DFT results

vacancy-ordered double perovskite cesium tellurium iodide, Nb at the Te position; r²SCAN+rVV10 with HSE06 band edges; zero-phonon line (ZPL) for electron capture at q = +1 0.97 eV; reorganisation energy λ for electron capture by a centre of charge +1 0.25 eV; mean energy of the phonons coupled to electron capture by a center of charge +1 11 meV; Huang–Rhys factor S (lower bound, electron capture, q = +1) 23.1; classical barrier for nonradiative electron capture in the +1 charge state 0.52 eV; peak photon energy emitted if electron capture by the +1 charge state is radiative 0.72 eV
MgSeO3 (magnesium selenite) [Pnma], Eu at the Mg position; r²SCAN with HSE06 band edges (remark: further charges may be stable); zero-phonon line (ZPL) for electron capture at q = +1 3.23 eV; reorganisation energy λ for electron capture by a centre of charge +1 0.67 eV; mean energy of the phonons coupled to electron capture by a center of charge +1 68 meV; Huang–Rhys factor S (lower bound, electron capture, q = +1) 9.8; classical barrier for nonradiative electron capture in the +1 charge state 2.45 eV; peak photon energy emitted if electron capture by the +1 charge state is radiative 2.56 eV
hexagonal boron nitride, Zn in an interstitial position; HSE06; 0–0 transition energy for hole capture starting from charge state 0 2.93 eV; Franck–Condon relaxation energy on hole trapping by the 0 charge state 0.65 eV; mean energy of the phonons coupled to hole capture by a centre of charge 0 79 meV; Huang–Rhys factor S (lower bound, hole capture, q = 0) 8.2; classical barrier height E_b for nonradiative h⁺ capture at q = 0 2.01 eV; peak photon energy emitted if hole capture by the 0 charge state is radiative 2.28 eV
Al2CaSr5O8F2 [Fmm2], F-site vacancy; r²SCAN with HSE06 band edges; 0–0 transition energy for hole capture starting from charge state 0 3.49 eV; Franck–Condon relaxation energy on hole trapping by the 0 charge state 1.14 eV; mean energy of the phonons coupled to hole capture by a centre of charge 0 44 meV; Huang–Rhys factor S (lower bound, hole capture, q = 0) 25.7; classical barrier height E_b for nonradiative h⁺ capture at q = 0 1.22 eV; peak photon energy emitted if hole capture by the 0 charge state is radiative 2.35 eV
CoMgBO4 [Pnma], Pr at the Mg position; r²SCAN with HSE06 band edges; 0–0 transition energy for hole capture starting from charge state 0 3.27 eV; Franck–Condon relaxation energy on hole trapping by the 0 charge state 0.45 eV; mean energy of the phonons coupled to hole capture by a centre of charge 0 77 meV; Huang–Rhys factor S (lower bound, hole capture, q = 0) 5.8; classical barrier height E_b for nonradiative h⁺ capture at q = 0 4.43 eV; peak photon energy emitted if hole capture by the 0 charge state is radiative 2.82 eV
6H-zinc sulfide, Fe at the Zn position, site 2b at 1/3 2/3 0.83; r²SCAN with HSE06 band edges (remark: further charges may be stable); zero-phonon line (ZPL) for electron capture at q = +1 2.29 eV; reorganisation energy λ for electron capture by a centre of charge +1 0.26 eV; mean energy of the phonons coupled to electron capture by a center of charge +1 35 meV; Huang–Rhys factor S (lower bound, electron capture, q = +1) 7.2; classical barrier for nonradiative electron capture in the +1 charge state 4.03 eV; peak photon energy emitted if electron capture by the +1 charge state is radiative 2.03 eV
KTbS2 [R-3m], S vacancy; r²SCAN+rVV10 with HSE06 band edges (remark: further charges may be stable); 0–0 transition energy for hole capture starting from charge state +1 1.81 eV; mean energy of the phonons coupled to hole capture by a centre of charge +1 22 meV
TiZr3O8 [I-42m], Cl at the O position, site 8i at 0.22 0.22 0.41; r²SCAN with HSE06 band edges (remark: further charges may be stable); 0–0 transition energy for hole capture starting from charge state 0 4.30 eV
monoclinic wolframite scandium niobate, O-site vacancy, site 4g at 0.28 0.39 0.06; HSE06 (remark: further charges may be stable); 0–0 transition energy for hole capture starting from charge state +1 3.70 eV; Franck–Condon relaxation energy on hole trapping by the +1 charge state 1.13 eV; mean energy of the phonons coupled to hole capture by a centre of charge +1 64 meV; Huang–Rhys factor S (lower bound, hole capture, q = +1) 17.7; classical barrier height E_b for nonradiative h⁺ capture at q = +1 1.46 eV; peak photon energy emitted if hole capture by the +1 charge state is radiative 2.57 eV
Sn2Mg2As3P [C2], Cr at the Sn position; r²SCAN+rVV10 with HSE06 band edges; 0–0 transition energy for hole capture starting from charge state -1 1.04 eV; Franck–Condon relaxation energy on hole trapping by the -1 charge state 0.17 eV; mean energy of the phonons coupled to hole capture by a centre of charge -1 23 meV; Huang–Rhys factor S (lower bound, hole capture, q = -1) 7.4; classical barrier height E_b for nonradiative h⁺ capture at q = -1 1.12 eV; peak photon energy emitted if hole capture by the -1 charge state is radiative 0.87 eV
NZP-type rubidium zirconium phosphate, Zr self-interstitial; r²SCAN with HSE06 band edges (remark: further charges may be stable); zero-phonon line (ZPL) for electron capture at q = +4 3.45 eV; reorganisation energy λ for electron capture by a centre of charge +4 1.13 eV; mean energy of the phonons coupled to electron capture by a center of charge +4 72 meV; Huang–Rhys factor S (lower bound, electron capture, q = +4) 15.6; classical barrier for nonradiative electron capture in the +4 charge state 1.19 eV; peak photon energy emitted if electron capture by the +4 charge state is radiative 2.32 eV
Ruddlesden-Popper strontium orthostannate [I4/mmm], O-site vacancy, site 4e at 0 0 0.16; r²SCAN with HSE06 band edges (remark: further charges may be stable); 0–0 transition energy for hole capture starting from charge state 0 2.77 eV; Franck–Condon relaxation energy on hole trapping by the 0 charge state 2.02 eV; mean energy of the phonons coupled to hole capture by a centre of charge 0 28 meV; Huang–Rhys factor S (lower bound, hole capture, q = 0) 71.6; classical barrier height E_b for nonradiative h⁺ capture at q = 0 0.07 eV